First-principles data

LiPaBr5 [C2/c] | r2SCAN+rVV10 | maximum integrated spin magnetization within an atomic sphere: 0.97 μB | average spin splitting within 1 eV below the valence band maximum: 0.000 eV | mean spin-splitting energy over the first 1 eV of the unoccupied bands: 0.006 eV | energy of the lowest competing magnetic order relative to the lowest altermagnetic order: 0.0 meV per magnetic atom
Hf5Mn4Ag [P4/mmm] | DFT (r2SCAN) | total spin moment (SOC included): 5.21 μB per formula unit
Cu₂MgSbSe₄ [I4̄2m] | r2SCAN+rVV10 | NN Cu–Se separation: 2.41 Å | NN Mg–Se separation: 2.57 Å | NN Sb–Se separation: 2.69 Å
Cu₃TaS₄(110)/CuInS₂(110) interface | r2SCAN+rVV10 | separation work: 0.659 J m-2 | shortest interatomic distance across the interface: 2.21 Å | interface dipole: -0.115 eV